crystal	space group	system	functional	remark	result
AgHg2GaSe2S2	P1	-	PET-OMAD-S (machine-learned potential)	-	V/N 24.7 A^3/atom
C15H10ClNO4S	P-1	-	DFT-HSE06	-	calculated minimum direct band gap 2.77 eV; calculated E_g^SOC 2.66 eV
SrCaLaBiO6	Pc	-	DFT-r2SCAN	-	modulus of the calcium nuclear quadrupole coupling e²Qq/h 0.777 MHz; frequency of the uppermost Ca NQR line 0.156 MHz; EFG V_zz (La) -13.2 ×10²¹ V/m²; La-site field-gradient asymmetry parameter 0.61; modulus of the lanthanum nuclear quadrupole coupling e²Qq/h 65.7 MHz; frequency of the uppermost La NQR line 13.5 MHz
BeGeAs2	Pca2_1	-	DFT-HSE06	-	calculated minimum direct band gap 1.26 eV; calculated E_g^SOC 1.15 eV; ρ 4.88 g/cm³; decomposition energy ΔE_d (compound minus competing phases) 5 meV/atom
PrTeCl (001) surface	P4/nmm	terminated by half a plane of Cl, with Pr beneath	r2SCAN+rVV10	-	surface energy γ 0.63 J m⁻²
VCoRhZn	P4mm	-	DFT-r2SCAN	-	V 3d contribution to N(E_F) in states per eV per V atom 0.99; Co 3d contribution to N(E_F) in states per eV per Co atom 0.43; Rh 4d contribution to N(E_F) in states per eV per Rh atom 0.56; Zn 3d contribution to N(E_F) in states per eV per Zn atom 0.013
NaTlSO4	P31c	-	DFT-r2SCAN	has imaginary modes	largest imaginary phonon frequency -13 1/cm; phonon cutoff frequency 1160 1/cm; frequency of the highest longitudinal optical (LO) mode at the Γ point 1160 1/cm
Cs2CaMnBr6	P-3m1	-	r2SCAN+U+rVV10	-	formation energy relative to the convex hull 16 meV/atom; ρ 4.09 g/cm³
Ga2GeSe	I-42d	Mg-for-Ga substitution (Mg_Ga), at the defect's most favorable μ limit	r2SCAN with HSE06 band edges	-	formation energy (E_F = E_g/2) 1.58 eV
Na3Tl2AcO6	C2/m	-	r2SCAN + spin-orbit coupling	-	VB spin splitting 0.00 meV; valence-band spin-splitting constant 0.00 eV Å; conduction-electron spin splitting 0.00 meV; SOC-induced spin-splitting parameter α (conduction band) 0.00 eV Å
Ti5FeSb3	P6_3/mcm	-	DFT-r2SCAN	-	formation energy from the elements -0.51 eV atom⁻¹
Sr3Cu2Sn7	Cmmm	-	DFT-r2SCAN	-	elastic constant C44 24.5 GPa; elastic constant C55 31.3 GPa; elastic constant C66 32.0 GPa
Hf2ZrO3	P-62m	-	DFT-r2SCAN	-	shear modulus G 134 GPa; E-modulus 334 GPa
BaZnO2(01-12) [P3_121] with an AlInP2(100) [P-4m2] [zincblende (110)] overlayer	-	-	r2SCAN+rVV10	-	work per unit area to separate the interface into two free surfaces 2.07 J m⁻²; minimum interfacial distance 1.74 Å; interface dipole 1.25 eV
CuVF4	Immm	-	r2SCAN+U	-	formation energy from the elements -2.32 eV atom⁻¹
BaMn2Bi2 (100) surface	I4/mmm	6.8 Å thick film	HSE12	not the ground state; doubtful	spin polarisation near the Fermi level 66.13 %